Simulation summary

r2SCAN meta-GGA gives ordered Hf0.5Zr0.5AuGa [P-6m2] a real permittivity ε′ at 633 nm of 14 and an ε_2 at 633 nm of 26.
r2SCAN meta-GGA predicts that RhSn2Zr6 [P-62m] has a modulus of rigidity of 54.8 GPa, an E of 142 GPa, a transverse contraction ratio of 0.30, a volumetric mass density of 7.47 g/cc, a bulk modulus −V(∂P/∂V) of 117 GPa and a universal elastic anisotropy (A_U) of 0.42.